Calculated properties

The point defect Ga(i) in rhombohedral perovskite BiAlO3 was studied in r²SCAN, against HSE06's band edges, where its position of the defect's donor level below E_CBM equals 0.27 eV, its EA − EV equals 3.87 eV and its depth of the defect's deepest level from the nearer band edge equals 1.10 eV.

Zr on Ta's site in Ta2O5 [P4/nmm] was studied in r²SCAN, against HSE06's band edges, where its position of the defect's donor level below E_CBM equals 3.27 eV, its EA − EV equals 1.25 eV and its depth of the defect's deepest level from the nearer band edge equals 1.25 eV.

The point defect B(C) in monoclinic ZnH2C4O4 [C2/c] was studied in r²SCAN, against HSE06's band edges, where its position of the defect's donor level below E_CBM equals 2.12 eV and its depth of the defect's deepest level from the nearer band edge equals 2.12 eV.

The point defect Ni(i) in orthorhombic Al1 O3 Y1 [Pnma] was studied in r²SCAN, against HSE06's band edges, where its position of the defect's donor level below E_CBM equals 2.98 eV, its EA − EV equals 6.59 eV and its depth of the defect's deepest level from the nearer band edge equals 2.98 eV.